We ran HSE06 on lithiophilite (LiMnO₄P) (geometry from r2SCAN with Grimme's D3 correction) (remark: on the structure from r²SCAN+D3) and found that its ε∞ is 2.81.

When triclinic Cl₈K₂MnTl (P1̄) is calculated with r²SCAN+U+rVV10, the E above hull is 31 meV atom⁻¹, the ρ is 3.10 g/cm3 and the ΔHf (incl. SOC) is -1.456 eV atom⁻¹.

When monoclinic CaS₇Y₄ (Cm) is calculated with r2SCAN, the max. EO coefficient rij is 4.33 pm/V, the maximum n³r is 61.2 pm/V and the largest n³r divided by the dielectric constant along the field is 1.86 pm/V.

When roubaultite (Cu₂U₃O₈(CO₃)₂(OH)₂·4H₂O) is calculated with r²SCAN+rVV10, the elastic constant C45 is 5.3 GPa, the elastic constant C46 is 12.3 GPa and the elastic constant C56 is 14.1 GPa.

We ran r²SCAN+rVV10 with HSE06 band edges on the oxygen vacancy in alpha-HfMo₂O₈ (lattice site 12i, frac. coords [0.16, 0.5, 0.13]) (remark: further charges may be stable) and found that its (2+/+) defect level above the top of the valence band is 3.16 eV and its (2+/+) defect level below the bottom of the conduction band is 1.51 eV.

When tetragonal GaMgPt₂ (P4/mmm) is calculated with PBEsol, the cell volume per atom is 14.8 Å^3/atom.

When TiVGe2Si2 (C2) (on the lattice of TiNbGe2Si2) is calculated with r2SCAN, the average nearest-neighbor distance is 2.588 Å and the average V-site bond length (14 nearest neighbors) is 2.899 Å.

We ran r2SCAN on tetragonal AlB₂Ru₅Ti₂ (P4/mbm) and found that its magnitude of CQ(Al) is 2.32 MHz, its highest Al NQR frequency is 0.696 MHz, its Vzz(B) is 0.17 ×10²¹ V/m², its B quadrupolar asymmetry parameter ηQ is 0.17, its magnitude of CQ(B) is 0.169 MHz and its highest B NQR frequency is 0.085 MHz.